formula; space group; theory; result
Hf₂FeIn; P4/mmm; HSE06 hybrid DFT; "unit-cell volume 74.36 Å³; number of atoms in the cell 4"
Li₂TlAl; Fm3̄m; DFT (PBE); "cell volume 292.2 Å³; number of formula units Z 4"
MgHg₃Te₄; I4̄2m; r2SCAN+rVV10; "unit cell volume 550.1 Å³; number of formula units Z 2"
ordered Mo₀.₅W₀.₅SiGe; Cmmm; r2SCAN meta-GGA; "conventional cell volume 170.9 Å³; number of atoms in the cell 12"
TiRuRhAl; F-43m; DFT (PBEsol); "volume of the conventional unit cell 218.4 Å³; number of formula units Z 4"
LiKSO4; I-4; PBEsol+D3(BJ); "cell volume V (14 atoms) 212.9 Å³; volume per atom 15.21 Å³"
Pd6Pt2Se; Cmmm; DFT (PBE); "unit cell volume (Z = 2) 290.3 Å³; volume per atom 16.13 Å³"
Ca₂ZnAs₂; Cmc2₁; r2SCAN meta-GGA; "volume of the conventional unit cell 473.6 Å³; number of atoms in the cell 20; volume per atom 23.68 Å³"